First-principles data

With r2SCAN+rVV10, we obtain for fcc Al(100)/cubic RbI(100) a smallest cross-interface atomic separation of 3.33 Å and an interface dipole of 0.632 eV.
With r2SCAN+rVV10, we obtain for delafossite PtCoO2(0001)/anti-Ruddlesden–Popper Ca4Bi2O(001) a smallest cross-interface atomic separation of 2.62 Å and an interface dipole of 2.54 eV.
With r2SCAN+rVV10, we obtain for Fd-3m SrPd2(100) on P42/nmc HfO2(001) a smallest cross-interface atomic separation of 2.27 Å and an interface dipole of -0.65 eV.
Calculations on monoclinic TaAs2(100)/trigonal CaZn2P2(0001) with r2SCAN+rVV10 yield a smallest cross-interface atomic separation of 2.44 Å and an interface dipole of 0.748 eV.
With r2SCAN+rVV10, we obtain for Fm-3m YP(100) on Pnma SrSnO3(010) a smallest cross-interface atomic separation of 2.37 Å and an interface dipole of 0.694 eV.
Calculations on cubic HfC(100)/cubic NaBr(100) with r2SCAN+rVV10 yield a smallest cross-interface atomic separation of 2.87 Å and an interface dipole of 0.539 eV.
With r2SCAN+rVV10, we obtain for CrB-type NiB(110)/tetragonal SrTiN2(001) a smallest cross-interface atomic separation of 1.93 Å.
Calculations on cubic SrTl(111)/cubic BaF2(111) with r2SCAN+rVV10 yield a smallest cross-interface atomic separation of 2.30 Å and an interface dipole of 0.846 eV.
With r2SCAN+rVV10, we obtain for cubic Nb3Ge(110)/cubic CsCl(110) a smallest cross-interface atomic separation of 2.64 Å and an interface dipole of 2.33 eV.
Calculations on tetragonal CuAlSe2(110)/rhombohedral BiAlO3(11-20) with r2SCAN+rVV10 yield a smallest cross-interface atomic separation of 1.80 Å.
Calculations on Fm-3m LaH2(111) on Pmc21 AlGaN2(010) [wurtzite (10-10)] with r2SCAN+rVV10 yield a smallest cross-interface atomic separation of 1.67 Å and an interface dipole of -1.55 eV.
With r2SCAN+rVV10, we obtain for tetragonal CuMnAs(100)/orthorhombic AgCu2PS4(010) a smallest cross-interface atomic separation of 2.30 Å and an interface dipole of -0.70 eV.
Calculations on fcc Al(111)/tetragonal ScPO4(110) with r2SCAN+rVV10 yield a smallest cross-interface atomic separation of 1.94 Å and an interface dipole of 0.0219 eV.
With r2SCAN+rVV10, we obtain for fcc Au(100)/orthorhombic Rh2S3(100) a smallest cross-interface atomic separation of 2.37 Å and an interface dipole of 0.0192 eV.
With r2SCAN+rVV10, we obtain for bcc Ta(110)/rhombohedral LiTaO3(11-20) a smallest cross-interface atomic separation of 2.08 Å and an interface dipole of 0.86 eV.
With r2SCAN+rVV10, we obtain for I4/mcm Ba3TiS5(001) on Fd-3m Si(100) a smallest cross-interface atomic separation of 2.11 Å and an interface dipole of -2.02 eV.
With r2SCAN+rVV10, we obtain for cubic PtSn2(111)/orthorhombic Bi2TeO6(010) a smallest cross-interface atomic separation of 2.09 Å and an interface dipole of -0.83 eV.
With r2SCAN+rVV10, we obtain for β-Mo2N(001)/cubic CoO(100) a smallest cross-interface atomic separation of 2.09 Å and an interface dipole of 0.55 eV.
With r2SCAN+rVV10, we obtain for tetragonal Ta2Si(101)/hexagonal MoTe2(0001) a smallest cross-interface atomic separation of 2.78 Å and an interface dipole of -0.17 eV.
Calculations on hexagonal Re(0001)/rhombohedral ZnGeO3(0001) with r2SCAN+rVV10 yield a smallest cross-interface atomic separation of 2.48 Å and an interface dipole of 1.42 eV.
Calculations on tetragonal InBi(102)/4H SiC(11-20) with r2SCAN+rVV10 yield a smallest cross-interface atomic separation of 2.22 Å and an interface dipole of -0.821 eV.
With r2SCAN+rVV10, we obtain for orthorhombic Co2Si(001)/monoclinic Nb2O5(100) a smallest cross-interface atomic separation of 1.88 Å and an interface dipole of -0.178 eV.
Calculations on cubic TiW(110) [bcc (110)]/orthorhombic Rb2S5(001) with r2SCAN+rVV10 yield a smallest cross-interface atomic separation of 2.34 Å and an interface dipole of 1.08 eV.
Calculations on cubic C(100)/hexagonal MoTe2(0001) with r2SCAN+rVV10 yield a smallest cross-interface atomic separation of 2.35 Å.